BaBiO(AsO4) (P-1, triclinic) (at 300 K) was studied in DFT (r2SCAN), where its 100 × F_cubic/F_harmonic at classical thermal displacements equals 15, its percentage share of four-phonon interactions in the scattering of heat-conducting phonons equals 11 and its coherence contribution to lattice thermal conductivity in percent equals 9.
Within r2SCAN+U+rVV10, Fr2KCrCl6 (Fm-3m, cubic) is found to have an E_hull of 0.0 meV/atom, a mass density of 4.15 g/cc and an E_form (SOC) of -1.983 eV/atom.
C12H14O3 (P-1, triclinic) was studied in r2SCAN+rVV10, where its average Bader charge of C equals 0.22 e, its average Bader charge of H equals 0.06 e and its average Bader charge of O equals -1.18 e.
Within DFT (r2SCAN), YZrPd4Al2 (P-6m2) is found to have an abs. cross section per particle volume (small sphere in water, 400–700 nm) of 18 μm²/μm³ and an abs. cross section per particle volume (small sphere in water, 700–1350 nm) of 7.2 μm²/μm³.
Cu12GeSi3 (P4/mmm, tetragonal) was studied in DFT (r2SCAN), where its real part of the relative permittivity at 633 nm equals -20 and its imaginary permittivity ε″ at 633 nm equals 8.9.
SrF3 (P2_1/m, monoclinic) was studied in DFT (r2SCAN), where its elastic stiffness constant C11 equals 118 GPa, its elastic stiffness constant C12 equals 50.3 GPa, its elastic stiffness constant C13 equals 45.4 GPa, its elastic stiffness constant C22 equals 120 GPa, its elastic stiffness constant C23 equals 54.3 GPa and its elastic stiffness constant C33 equals 78.4 GPa.
Within r2SCAN with HSE06 band edges, a Ti antisite on the Zr site in zirconium titanate (ZrTiO4) (P2/c, monoclinic) (in the growth that favours it most) is found to have an E_form at the VBM (q = -1) of 4.71 eV.
VIrGe (F-43m) was studied in DFT (r2SCAN), where its shear modulus G equals 73.9 GPa, its modulus of elasticity equals 198 GPa, its Poisson's coefficient ν equals 0.34, its mass density equals 10.8 g/cc, its bulk modulus equals 205 GPa and its A^U equals 0.34.
Within hybrid DFT (HSE06), a vacant Ca site in antiperovskite Ca3BiN is found to have an acceptor ionization energy (-/0) of 0.00 eV, a (-/0) defect level below the bottom of the conduction band of 1.05 eV, a (2-/-) defect level above the top of the valence band of 0.03 eV and a (2-/-) defect level below the bottom of the conduction band of 1.03 eV.
La2CuAu2 (C2/m, monoclinic) was studied in DFT (r2SCAN), where its lightness (L*) equals 80, its redness (a*) equals 2, its b* equals 15 and its chroma (C*_ab) equals 15.
Zr6Co2Sn (Immm, orthorhombic) was studied in DFT (r2SCAN), where its number of electrons in occupied 5p states per Sn atom equals 3.1 and its tin 5p band centre (filled states only, Fermi level at zero) equals -2.99 eV.
Within r2SCAN shifted to the HSE06 gap, Na2PuGeS4 (P2/m, monoclinic) is found to have a calculated absorption onset relative to the band gap of 0.11 eV, a direct absorption onset at α = 10 μm⁻¹ of 1.27 eV, a linear absorption coefficient (direct transitions, 589 nm) of 5.8 per μm and a theoretical maximum power conversion efficiency of a 0.5 μm thick solar cell from direct absorption of 27.4 %.
Within DFT (r2SCAN), Cu8Ga2Al (C2/m, monoclinic) is found to have a real part of the relative permittivity at 633 nm of -11 and an imaginary permittivity ε″ at 633 nm of 9.9.
Ag2CaGeCl6 (R3, rhombohedral) was studied in MACE-MPA-0 (machine-learned potential) (remark: without LO-TO splitting), where its highest phonon wavenumber at q = 0 (without LO–TO splitting) equals 225 cm^-1.
Tl2Cu2ZrSe4 (C2/m) was studied in DFT (r2SCAN), where its mean Zr-site bond distance (CN = 6) equals 2.726 angstrom.
Within r2SCAN with HSE06 band edges, a vacant S site in Cd5OS4 (I-4m2, tetragonal) (site 4f at 0 0.5 0.05) (remark: further charges may be stable) is found to have a (0/2+) defect level above the top of the valence band of 1.28 eV and a (0/2+) defect level below the bottom of the conduction band of 0.46 eV.
In4TeSeS2 (R3m, rhombohedral) was studied in HSE06+D3(BJ), where its calculated smallest valence-to-conduction band gap at the same k-point equals 0.937 eV, its harmonic mean of the directional hole effective masses equals 0.378 m_0, its G_H equals 18.05 GPa, its polycrystalline Young's modulus (Hill) equals 45.93 GPa, its elastic tensor component C11 equals 76.11 GPa and its elastic tensor component C12 equals 25.39 GPa.
Within DFT (r2SCAN), CsCl-type YbMg is found to have a calculated bandgap of 0.00 eV.
Within r2SCAN with HSE06 band edges, Ba-site K in BaGa2Ge2O8 (P2_1/c, monoclinic) (in the growth that favours it most) (remark: further charges may be stable) is found to have an E_form at the VBM (q = +1) of 2.87 eV, an E_form at the VBM (q = 0) of 2.00 eV and an E_form at the VBM (q = -1) of 3.60 eV.
Within r2SCAN+rVV10, Ra2MgCl6 (P2_1/c, monoclinic) is found to have an isochoric specific heat capacity (298 K) of 0.309 J/g·K.
Within r2SCAN+U, K3WF8 (Cmc2_1, orthorhombic) is found to have a fully spin-polarised energy range at the top of the valence band of 1.07 eV and a fully spin-polarised energy range at the bottom of the conduction band of 0.59 eV.
a (001)-oriented BiAsN surface (Cm, monoclinic) (Bi termination above As, from the bulk band edges) was studied in r2SCAN+rVV10, where its surface electron affinity (EA) equals 3.34 eV.
Sc4Rh2ZnGa (R-3m) was studied in DFT (r2SCAN), where its lightness (L*) equals 62, its redness (a*) equals 10, its b* equals -10 and its chroma (C*_ab) equals 14.
Within DFT (PBEsol), Au5Sn (R32) is found to have a magnetic moment of 0.00 Bohr magnetons per atom.
Within DFT (r2SCAN), niobium subcarbide (Nb2C) (Pnma, orthorhombic) is found to have a plasma frequency along the a axis of 2.1 eV, a plasma frequency along the b axis of 2.1 eV and a plasma energy along the c axis of 2.5 eV.
Sr3Sn2As4 (C2/c) was studied in r2SCAN+rVV10, where its linear pressure coefficient of E_g equals -64.8 meV/GPa, its calculated volume deformation potential of the band gap a_V equals 2.76 eV, its calculated direct band gap deformation potential ∂E_g,dir/∂ln V equals 2.76 eV and its bulk modulus equals 42.6 GPa.
Within DFT (r2SCAN), LaPd7 (P6_3/mmc, hexagonal) is found to have a cell volume per atom of 16.6 Å^3/atom.
VMnRu2 (Fm-3m, cubic) was studied in DFT (r2SCAN), where its lightness (L*) equals 84, its redness (a*) equals -2, its b* equals -2 and its chroma (C*_ab) equals 2.
Within DFT (r2SCAN), MgIrP (P2_1/c, monoclinic) is found to have an elastic stiffness constant C44 of 92.4 GPa, an elastic stiffness constant C55 of 73.0 GPa, an elastic stiffness constant C66 of 54.2 GPa, an elastic stiffness constant C15 of 13.8 GPa, an elastic stiffness constant C25 of 12.6 GPa and an elastic stiffness constant C35 of 18.5 GPa.
Within DFT (r2SCAN), Ba2SrTi3O9 (Cmm2, orthorhombic) is found to have a hole effective mass along [010] of 1.0 m_0 and an a-axis hole mass m_h,a of 1.0 m_0.
Rb3NbTe2Se2 (Fmm2, orthorhombic) was studied in hybrid DFT (HSE06), where its calculated bandgap equals 2.11 eV.
Within DFT (r2SCAN), Zr3N (R-3c, rhombohedral) is found to have a shear modulus G of 69.0 GPa, a modulus of elasticity of 178 GPa, a Poisson's coefficient ν of 0.29, a mass density of 6.55 g/cc, a bulk modulus of 140 GPa and an A^U of 0.18.